crystal & space group & case & method & result \\
\hline
V3Ni2Ir3 & Immm, orthorhombic & - & r2SCAN meta-GGA & E_above_hull 70 meV atom⁻¹; atomization energy per atom 5.99 eV per atom; DOS at the Fermi level 0.85 per eV per atom; γ_bare 16.00 mJ/(mol K²); density ρ 13.64 g/cm3; formation energy E_f calculated with spin–orbit coupling (SOC) -0.400 eV per atom \\
Y3Cu & Immm, orthorhombic & - & r2SCAN meta-GGA & E_above_hull 81 meV atom⁻¹; atomization energy per atom 4.10 eV per atom; DOS at the Fermi level 0.91 per eV per atom; γ_bare 8.60 mJ/(mol K²); density ρ 5.07 g/cm3 \\
CrB-type YGe & - & - & r²SCAN, harmonic & ω_upper/ω_lower of the lowest phonon gap (r2SCAN, 1 if none) 1; zero-point vibrational energy (ZPVE) from the r2SCAN meta-GGA 27.5 meV atom⁻¹; vibrational entropy S_vib at 298 K (r2SCAN) 70.0 J/(mol K) \\
InAlPBi & P2221 & - & r2SCAN meta-GGA & wavenumber of the lowest-lying optical phonon at the Brillouin zone centre (negative if imaginary) 37.21 cm-1; linear CTE α_avg (300 K) 5.023 10⁻⁶/K; average Grüneisen parameter at room temperature 0.618; constant-pressure heat capacity (Cp) at room temperature 92.08 J/(mol K); entropy at 298.15 K 141.80 J/(mol K) \\
LaMgCuGa2 & I-4m2, tetragonal & - & r2SCAN meta-GGA & E_above_hull 78 meV atom⁻¹; atomization energy per atom 3.50 eV per atom; DOS at the Fermi level 0.42 per eV per atom; γ_bare 4.90 mJ/(mol K²); density ρ 5.95 g/cm3 \\
Be6SiO8 & I-42m & - & r²SCAN, quasi-harmonic to first order, at constant pressure, with the electrons' part, if any & r2SCAN-calculated heat capacity Cp at room temperature 198 J/(mol K) \\
Sr2MnSi2O7 & P-42_1m, tetragonal & - & r²SCAN+U & phonon entropy at 50 K 20 J/(mol K); phonon entropy at 100 K 72 J/(mol K); phonon entropy at 200 K 167 J/(mol K); phonon entropy at 298 K 245 J/(mol K); phonon entropy at 600 K 415 J/(mol K); phonon entropy at 1000 K 558 J/(mol K) \\
TbNi4Au & F-43m, cubic & - & r2SCAN meta-GGA & E_above_hull 27 meV atom⁻¹; DOS at the Fermi level 0.81 per eV per atom; γ_bare 11.46 mJ/(mol K²); density ρ 11.82 g/cm3; net magnetisation without the 4f contribution 1.39 μB per formula unit; formation energy E_f calculated with spin–orbit coupling (SOC) -0.363 eV per atom \\
CuNiAuO4 & Imma, orthorhombic & - & r²SCAN+U & constant-volume heat capacity (Cv, 50 K) 22.4 J/(mol K); constant-volume heat capacity (Cv, 100 K) 60.2 J/(mol K); constant-volume heat capacity (Cv, 200 K) 115.5 J/(mol K); constant-volume heat capacity (Cv, 298 K) 142.1 J/(mol K); constant-volume heat capacity (Cv, 600 K) 165.2 J/(mol K); constant-volume heat capacity (Cv, 1000 K) 170.8 J/(mol K) \\
TaNbCo & P4/mbm, tetragonal & 1 + 1 superlattice & PBEsol+DMFT & electronic specific heat coefficient Cel/T 7.287 mJ/(mol K²) \\
Hf2Te & C2/m, monoclinic & - & r2SCAN meta-GGA & phonon entropy at 50 K 17.1 J/(mol K); phonon entropy at 100 K 49.8 J/(mol K); phonon entropy at 200 K 95.1 J/(mol K); phonon entropy at 298 K 123.9 J/(mol K); phonon entropy at 600 K 175.2 J/(mol K); phonon entropy at 1000 K 213.3 J/(mol K) \\
LiEuLuS3 & C2/m & - & r2SCAN meta-GGA & E_above_hull 11 meV atom⁻¹; atomization energy per atom 5.03 eV per atom; DOS at the Fermi level 0.23 per eV per atom; γ_bare 3.18 mJ/(mol K²); density ρ 5.63 g/cm3 \\